DFT results

In the lab, Se (P3121) shows a band gap of 1.74 eV (hexagonal, 300 K). hybrid DFT (HSE06) gives trigonal Se a calculated Eg of 1.57 eV.
DFT (PBEsol) predicts that ordered Sn0.5625Si0.4375 [P3m1, trigonal] (P = 6 GPa) has a calculated Eg of 0.00 eV.
DFT (PBEsol) predicts that PtCuRu2O8 [Immm, orthorhombic] has a calculated Eg of 0.00 eV.
hybrid DFT (HSE06) gives GaV4N2 [Cmcm, orthorhombic] a calculated Eg of 0.00 eV.
r2SCAN+U gives Mg2Mo3O8 [P63mc] a calculated Eg of 2.50 eV.
DFT (r2SCAN) gives SnIn3Pt4Ba2 [P-4m2, tetragonal] a calculated Eg of 0.00 eV.
DFT (r2SCAN) gives TiInCoSe3 [P21/m, monoclinic] a calculated Eg of 0.53 eV.
hybrid DFT (HSE06) gives ordered Ba0.5Sr1.5MnTiO6 [P63/mmc, hexagonal] a calculated Eg of 3.55 eV.
hybrid DFT (HSE06) gives CuRhS2O8 [C2/m, monoclinic] a calculated Eg of 0.00 eV.
DFT (r2SCAN) predicts that Ag2Pd4La [I4/mmm, tetragonal] has a calculated Eg of 0.00 eV.
DFT (r2SCAN) predicts that 2H-AlCuO2 has a calculated Eg of 2.26 eV.
hybrid DFT (HSE06) gives NbZnSr2O6 [C2/m, monoclinic] a calculated Eg of 0.00 eV.
hybrid DFT (HSE06) gives tetragonal SiS2 [I-42d] a calculated Eg of 4.19 eV.
When Al2BaS4 (cubic, Pa-3) is measured, the band gap is 4.1 eV. hybrid DFT (HSE06) gives Al2BaS4 [Cccm, orthorhombic] a calculated Eg of 4.80 eV.
r2SCAN+rVV10 predicts that RbSeH [P21/m, monoclinic] has a calculated Eg of 3.12 eV.
DFT (r2SCAN) gives ZrY3 [P-6m2, hexagonal] a calculated Eg of 0.00 eV.
hybrid DFT (HSE06) gives Sn3ZnMg4 [P4/mmm, tetragonal] a calculated Eg of 0.00 eV.
DFT (PBEsol) predicts that PdFeSe4 [P21/c, monoclinic] has a calculated Eg of 0.00 eV.
hybrid DFT (HSE06) gives ordered Sn0.5Ge0.125Si0.375 [R3m, rhombohedral] ([1-100], [0001] shear strain component = +2.25%) (remark: doubtful) a calculated Eg of 0.24 eV.
DFT (r2SCAN) predicts that Ga4RhRu5Mn2 [Cm, monoclinic] (ε_biax = +3% in the (010) plane) (remark: not the ground state) has a calculated Eg of 0.00 eV.
hybrid DFT (HSE06) gives Au3Rb5O2 [Pbam, orthorhombic] a calculated Eg of 1.99 eV.
DFT (r2SCAN) predicts that PtFe2CrN [P4/mmm, tetragonal] has a calculated Eg of 0.00 eV.
r2SCAN+SOC predicts that AlHfZr4N6 [C2/m, monoclinic] (ε_biax = +1% in the (001) plane) has a calculated Eg of 0.00 eV.
DFT (r2SCAN) predicts that TlV2Cl8 [C2/m] has a calculated Eg of 0.00 eV.